Calculated properties

According to r2SCAN+rVV10, Hf5P2Te4 (R-3m) has an avg. Im ε_inter for λ from 800 to 2500 nm of 29.
According to r2SCAN+rVV10, CeHgTe3Tl (Cmcm) has an energy above the convex hull of 0.0 meV/atom, a cohesive energy of 3.38 eV per atom, a density ρ of 7.59 g/cm^3 and a ΔE_f with SOC of -0.869 eV per atom.